[r2SCAN+rVV10] Ag1 Ga1 Te2 [R3m, rhombohedral]: energy above hull (E_hull) = 106 meV/atom, E_coh = 3.00 eV per atom, density of states at the Fermi level = 0.18 per eV per atom, bare electronic specific heat coefficient γ = 1.72 mJ/(mol K²), ρ_calc = 5.85 g/cm^3, DFT+SOC formation energy = -0.192 eV per atom [experiment: Ag1 Ga1 Te2 (I-42d): cohesive energy = 2.81 eV per atom (heat of atomization), formation enthalpy = -140.2 kJ/mol; Ag1 Ga1 Te2 (chalcopyrite, I-42d): density = 6.05 g/cm³ (X-ray)]
[r2SCAN meta-GGA] S1 Sb1 Sc2 [R3m, rhombohedral]: energy above hull (E_hull) = 129 meV/atom, E_coh = 4.89 eV per atom, density of states at the Fermi level = 0.56 per eV per atom, bare electronic specific heat coefficient γ = 5.32 mJ/(mol K²), ρ_calc = 4.73 g/cm^3, DFT+SOC formation energy = -1.503 eV per atom
[r2SCAN meta-GGA] Li10Zn4O9 [P42/nmc]: constant-volume heat capacity (Cv, 50 K) = 37 J/(mol K), constant-volume heat capacity (Cv, 100 K) = 126 J/(mol K), constant-volume heat capacity (Cv, 200 K) = 313 J/(mol K), constant-volume heat capacity (Cv, 298 K) = 421 J/(mol K), constant-volume heat capacity (Cv, 600 K) = 527 J/(mol K), constant-volume heat capacity (Cv, 1000 K) = 557 J/(mol K)
[r2SCAN meta-GGA] B1 Pt2 [Fm-3m, cubic]: energy above hull (E_hull) = 55 meV/atom, E_coh = 6.08 eV per atom, density of states at the Fermi level = 0.24 per eV per atom, bare electronic specific heat coefficient γ = 1.71 mJ/(mol K²), ρ_calc = 17.17 g/cm^3, DFT+SOC formation energy = -0.203 eV per atom
[r2SCAN meta-GGA] Cr3 Ni12 Zn1 [P4/mmm, tetragonal]: energy above hull (E_hull) = 15 meV/atom, E_coh = 4.25 eV per atom, density of states at the Fermi level = 0.94 per eV per atom, bare electronic specific heat coefficient γ = 35.5 mJ/(mol K²), ρ_calc = 8.76 g/cm^3
[PBEsol+DMFT] Si6 Ta1 Ti2 [C222, orthorhombic]: electronic heat capacity coefficient = 6.822 mJ/(mol K²)
[r2SCAN meta-GGA] ScHf2Pd4Si4 [Immm]: energy above hull (E_hull) = 23 meV/atom, E_coh = 5.61 eV per atom, density of states at the Fermi level = 0.46 per eV per atom, bare electronic specific heat coefficient γ = 12.0 mJ/(mol K²), ρ_calc = 8.83 g/cm^3, DFT+SOC formation energy = -0.894 eV per atom
[r2SCAN meta-GGA] Pd1 Si3 Y3 [C2/m, monoclinic]: energy above hull (E_hull) = 0.0 meV/atom, E_coh = 5.32 eV per atom, density of states at the Fermi level = 0.45 per eV per atom, bare electronic specific heat coefficient γ = 7.49 mJ/(mol K²), ρ_calc = 5.30 g/cm^3
[r2SCAN, harmonic] Hf3 Mg1 N4 [R-3m, rhombohedral], element: Mg: upper bound over lower bound of the lowest forbidden phonon frequency range (DFT-r2SCAN, 1 if there is none) = 1.07, E_ZPE (r2SCAN) = 62.5 meV/atom, DFT (r2SCAN) vibrational entropy at T = 298 K = 164.8 J/(mol K), Mg phonon band center from r2SCAN = 285 1/cm, magnesium mean force constant ⟨F⟩ calculated with r2SCAN = 123 N/m, RMS displacement of Mg along one axis at 0 K (r2SCAN) = 0.0512 Å
[r2SCAN meta-GGA] Mn3RhS6 [R-3]: vibrational contribution to the entropy at 50 K = 22 J/(mol K), vibrational contribution to the entropy at 100 K = 81 J/(mol K), vibrational contribution to the entropy at 200 K = 198 J/(mol K), vibrational contribution to the entropy at 298 K = 284 J/(mol K), vibrational contribution to the entropy at 600 K = 449 J/(mol K), vibrational contribution to the entropy at 1000 K = 575 J/(mol K)
[r2SCAN+rVV10] amorphous Si:H (43 at.% H, ρ = 1.706 g/cm³) (remark: a learned potential made the glass): vibrational entropy at room temperature = 1.83 k_B per atom, zero-point energy (ZPE) = 123 meV/atom
[r2SCAN meta-GGA] As1 Mn1 Ru1 [Pnma, orthorhombic]: energy above hull (E_hull) = 23 meV/atom, E_coh = 4.50 eV per atom, density of states at the Fermi level = 0.12 per eV per atom, bare electronic specific heat coefficient γ = 0.84 mJ/(mol K²), ρ_calc = 8.52 g/cm^3
[r2SCAN meta-GGA] N5 Ta4 [I4/m, tetragonal]: constant-volume heat capacity (Cv, 50 K) = 36.0 J/(mol K), constant-volume heat capacity (Cv, 100 K) = 77.4 J/(mol K), constant-volume heat capacity (Cv, 200 K) = 131.4 J/(mol K), constant-volume heat capacity (Cv, 298 K) = 167.4 J/(mol K), constant-volume heat capacity (Cv, 600 K) = 206.1 J/(mol K), constant-volume heat capacity (Cv, 1000 K) = 217.8 J/(mol K)
[r2SCAN meta-GGA] Pd3 Sc4 Zn1 [P4/mmm, tetragonal]: energy above hull (E_hull) = 1 meV/atom, E_coh = 4.52 eV per atom, density of states at the Fermi level = 0.59 per eV per atom, bare electronic specific heat coefficient γ = 11.20 mJ/(mol K²), ρ_calc = 6.52 g/cm^3
[r2SCAN meta-GGA] Am1 N2 Y1 [R-3m, rhombohedral]: energy above hull (E_hull) = 29 meV/atom, E_coh = 5.60 eV per atom, density of states at the Fermi level = 0.49 per eV per atom, bare electronic specific heat coefficient γ = 4.60 mJ/(mol K²), ρ_calc = 9.89 g/cm^3, DFT+SOC formation energy = -1.658 eV per atom
[PBEsol+DMFT] H2 Te1 Ti1 [R-3m, rhombohedral]: electronic heat capacity coefficient = 2.200 mJ/(mol K²)